Computed values

B-Ta2O5 (C2/c, No. 15), Mn_Ta by r2SCAN with HSE06 band edges -> transition level above valence band (+1/0) 0.82 eV, transition level below conduction band (+1/0) 3.87 eV, transition level above valence band (0/-1) 1.22 eV, transition level below conduction band (0/-1) 3.47 eV, transition level above valence band (-1/-2) 2.90 eV, transition level below conduction band (-1/-2) 1.79 eV
hexagonal antiperovskite Ba3SbN (P63/mmc, No. 194), Vac_N by DFT-HSE06 (remark: further charges may be stable) -> transition level above valence band (+3/+2) 0.26 eV, transition level below conduction band (+3/+2) 1.18 eV, transition level above valence band (+2/+1) 1.09 eV, transition level below conduction band (+2/+1) 0.34 eV, transition level above valence band (+1/0) 1.43 eV, transition level below conduction band (+1/0) 0.00 eV